DFT results

We ran r²SCAN+rVV10 on amorphous In35Sn35Mg30 oxide (remark: a learned potential made the glass) and found that its harmonic vibrational heat capacity per unit mass at 100 K is 0.172 kJ/(kg K), its harmonic vibrational heat capacity per unit mass at 150 K is 0.263 kJ/(kg K), its harmonic vibrational heat capacity per unit mass at 200 K is 0.335 kJ/(kg K), its harmonic vibrational heat capacity per unit mass at 250 K is 0.387 kJ/(kg K), its harmonic vibrational heat capacity per unit mass at 300 K is 0.425 kJ/(kg K) and its harmonic vibrational heat capacity per unit mass at 400 K is 0.473 kJ/(kg K).
When amorphous Si73H27 at 1.958 g/cm³ is calculated with r²SCAN+rVV10 (remark: a learned potential made the glass), the harmonic vibrational heat capacity per unit mass at 100 K is 0.320 kJ/(kg K), the harmonic vibrational heat capacity per unit mass at 150 K is 0.496 kJ/(kg K), the harmonic vibrational heat capacity per unit mass at 200 K is 0.640 kJ/(kg K), the harmonic vibrational heat capacity per unit mass at 250 K is 0.747 kJ/(kg K), the harmonic vibrational heat capacity per unit mass at 300 K is 0.825 kJ/(kg K) and the harmonic vibrational heat capacity per unit mass at 400 K is 0.925 kJ/(kg K).
When amorphous Si33Al28Mg23B16 oxynitride with 47% N is calculated with r²SCAN+rVV10 (remark: a learned potential made the glass), the harmonic vibrational heat capacity per unit mass at 500 K is 1.04 kJ/(kg K) and the harmonic vibrational heat capacity per unit mass at 600 K is 1.11 kJ/(kg K).
When glassy Se44As31Ge25 is calculated with r²SCAN+rVV10 (remark: a learned potential made the glass), the harmonic vibrational heat capacity per unit mass at 500 K is 0.321 kJ/(kg K) and the harmonic vibrational heat capacity per unit mass at 600 K is 0.323 kJ/(kg K).